Calculated properties

1. Zr2TiNi2Pd2As4 (space group Pm): r2SCAN number of electrons in occupied 4d states per Zr atom 3.1, centre of gravity of the occupied Zr 4d states with respect to the Fermi energy -3.04 eV, number of electrons in occupied 3d states per Ti atom 2.9, centre of gravity of the occupied Ti 3d states with respect to the Fermi energy -2.31 eV, number of electrons in occupied 3d states per Ni atom 8.9, centre of gravity of the occupied Ni 3d states with respect to the Fermi energy -2.13 eV
2. HoO2Rb (space group R-3m): r2SCAN EFG V_zz (Rb) -13.2 ×10²¹ V/m², Rb-site field-gradient asymmetry parameter 0.00, Rb quadrupolar coupling constant C_Q (absolute value) 42.7 MHz, highest NQR transition frequency for Rb 21.3 MHz, EFG V_zz (O) 0.161 ×10²¹ V/m², O-site field-gradient asymmetry parameter 0.00
3. CNTa2Ti2 (space group P3m1): PBEsol (remark: without LO-TO splitting) highest phonon wavenumber at q = 0 (without LO–TO splitting) 659 cm-1
4. AsLaPd (space group P-6m2): LDA (VWN) near-Fermi-level density of states (DOS, window half-width ≈ 0.2 eV) 0.324 states/eV per atom, average Fermi velocity 3.316 10⁵ m/s
5. Ca5MgTe6 (space group C2/m), Al substituting for Mg: r2SCAN+rVV10 with HSE06 band edges zero-phonon line for hole capture in charge state 0 1.29 eV, reorganisation energy λ for hole capture by a centre of charge 0 0.33 eV, mean phonon energy ħω for hole capture at q = 0 16 meV, lower bound to the Huang-Rhys S factor for hole capture at a centre in charge state 0 20.5, classical hole capture barrier from the configuration coordinate diagram (initial charge 0) 0.70 eV, free-to-bound emission peak (radiative hole capture, initial q = 0) 0.96 eV
6. F10FrLa3 (space group Fm-3m): r2SCAN shifted to the HSE06 gap with spin–orbit coupling static refractive index n(0) 1.56, electronic part of the relative permittivity (ε_el) 2.43, index of refraction n for 589 nm light 1.57, Abbe number 89, photon energy at which the direct absorption coefficient reaches 1 μm⁻¹ 8.91 eV, theoretical absorption edge offset above E_g 0.21 eV
7. Cs2LiNp2S6 (space group C2/m): r2SCAN+rVV10 effective density of states in the valence band at 300 K 9.9e+19 cm⁻³, energy separation to the next valence band of the same spin 0.01 eV, energy separation between the spin-up and spin-down valence-band maxima 1.02 eV
8. F-43m ZnSe(110) on Cmc21 BaMgF4(010): r2SCAN+rVV10 with HSE06 band edges E_v(ZnSe) - E_v(BaMgF4) 4.99 eV, E_c(ZnSe) - E_c(BaMgF4) -2.13 eV